Computed values

tetragonal Cs<sub>2</sub>BaU<sub>2</sub>Se<sub>7</sub> (space group I4/mmm, No. 139) by r²SCAN+rVV10 → ⟨V<sub>Bader</sub>⟩(Cs) 40.3 Å3, ⟨V<sub>Bader</sub>⟩(Ba) 29.9 Å3, ⟨V<sub>Bader</sub>⟩(U) 19.3 Å3, ⟨V<sub>Bader</sub>⟩(Se) 37.7 Å3
orthorhombic AgAu<sub>2</sub>Zn (space group Immm, No. 71) by r2SCAN meta-GGA → ⟨V<sub>Bader</sub>⟩(Ag) 16.3 Å3, ⟨V<sub>Bader</sub>⟩(Au) 19.2 Å3, ⟨V<sub>Bader</sub>⟩(Zn) 12.0 Å3
monoclinic LaY<sub>3</sub>N<sub>4</sub> (space group P2/c, No. 13) by r2SCAN meta-GGA → ⟨V<sub>Bader</sub>⟩(La) 18.6 Å3, ⟨V<sub>Bader</sub>⟩(Y) 13.4 Å3, ⟨V<sub>Bader</sub>⟩(N) 16.6 Å3
orthorhombic Sc<sub>2</sub>CrB<sub>6</sub> (space group Pbam, No. 55) by r2SCAN meta-GGA → ⟨V<sub>Bader</sub>⟩(Sc) 9.2 Å3, ⟨V<sub>Bader</sub>⟩(Cr) 9.5 Å3, ⟨V<sub>Bader</sub>⟩(B) 9.3 Å3
tetragonal LaIr<sub>2</sub>GaSi (space group I4mm, No. 107) by r2SCAN meta-GGA → ⟨V<sub>Bader</sub>⟩(La) 20.4 Å3, ⟨V<sub>Bader</sub>⟩(Ir) 21.9 Å3, ⟨V<sub>Bader</sub>⟩(Ga) 14.7 Å3, ⟨V<sub>Bader</sub>⟩(Si) 12.4 Å3
orthorhombic SrLaAuSe<sub>3</sub> (space group Cmcm, No. 63) by r²SCAN+rVV10 → ⟨V<sub>Bader</sub>⟩(Sr) 19.7 Å3, ⟨V<sub>Bader</sub>⟩(La) 21.1 Å3, ⟨V<sub>Bader</sub>⟩(Au) 24.3 Å3, ⟨V<sub>Bader</sub>⟩(Se) 31.9 Å3
Fe3CoRh12 (space group P4/mmm) by r2SCAN meta-GGA → ⟨V<sub>Bader</sub>⟩(Fe) 9.9 Å3, ⟨V<sub>Bader</sub>⟩(Co) 10.1 Å3, ⟨V<sub>Bader</sub>⟩(Rh) 14.6 Å3
Pd6Al5 (space group Immm) by r2SCAN meta-GGA → ⟨V<sub>Bader</sub>⟩(Pd) 21.8 Å3, ⟨V<sub>Bader</sub>⟩(Al) 6.4 Å3